DFT results

Formula & Symmetry & Theory & Result \\
\hline
Bi2S4Sb4Te5 & #8 & rVV10 & conventional cell volume 928.7 Å³; number of atoms in the cell 30 \\
C3N12Y8 & #162 & HSE06 & volume of the unit cell 684.5 Å³; number of formula units Z 2 \\
CdIn2Te4 & #87 & r2SCAN+rVV10 & unit cell volume (Z = 2) 487.5 Å³ \\
CoCu2Ni2 & #160 & MACE-MPA-0 (machine-learned potential) & unit cell volume (hexagonal axes, 15 atoms) 169.4 Å³ \\
fcc Ti & - & AM05 & unit cell volume 66.83 Å³; number of atoms in the cell 4; volume per atom 16.71 Å³ \\
WFe39Co2Si12As4 & Cmm2 & r²SCAN & unit-cell volume (Z = 2) 1400 Å³ \\
Cs5Sr2As3 & I4/mmm & MACE-MPA-0 (machine-learned potential) & volume of the conventional unit cell (20 atoms) 845.5 Å³ \\
AsBiCs2InRb & #46 & r2SCAN+rVV10 & unit cell volume 1011 Å³; number of atoms in the cell 24 \\
wolframite-type O4ScTa & - & r²SCAN & unit cell volume (12 atoms) 139.7 Å³ \\
Sc4SeTe5 & #5 & r²SCAN & unit-cell volume 588.8 Å³; number of formula units Z 2 \\
AlGaZn & #216 & r2SCAN+rVV10 & volume of the unit cell (Z = 4) 208.4 Å³ \\
CoCuSi2 & #26 & PET-OMAD-S (machine-learned potential) & unit cell volume (Z = 2) 97.44 Å³ \\
AsOYZn & #129 & SevenNet-l3i5 (machine-learned potential) & cell volume V 141.4 Å³; number of formula units Z 2 \\
Ca4Cu3Ga & Pmc21 & r²SCAN & conventional cell volume (16 atoms) 391.2 Å³ \\
NbW2Mo9 & Immm & r2SCAN+SOC & volume of the conventional unit cell (24 atoms) 380.6 Å³ \\
K2MoO2S2 & #15 & r2SCAN+rVV10 & cell volume 628.3 Å³; number of formula units Z 4 \\
Pt2ScSn2 & #194 & r²SCAN & unit cell volume (Z = 2) 213.0 Å³; volume per atom 21.30 Å³ \\
InGaAlN3 & Cc & SevenNet-0+D3(BJ) (machine-learned potential) & unit cell volume (Z = 4) 295.5 Å³ \\
CrNaO2 & #82 & r²SCAN & cell volume V 199.2 Å³; number of formula units Z 4 \\
InPt2SrTi & #119 & PET-MAD-S 1.6 (machine-learned potential) & unit cell volume 216.6 Å³; number of formula units Z 2 \\
Fe2Mn2O5 & #156 & r2SCAN+U+rVV10 & unit-cell volume 103.2 Å³; number of formula units Z 1; volume per atom 11.47 Å³ \\
RhSiTa4 & #97 & HSE06 & cell volume (Z = 2) 198.4 Å³ \\
CaK2O4Pb & #10 & PBEsol & conventional cell volume (Z = 1) 124.5 Å³ \\
GaInLu2Se6 & #164 & r²SCAN & unit-cell volume 280.2 Å³; number of formula units Z 1 \\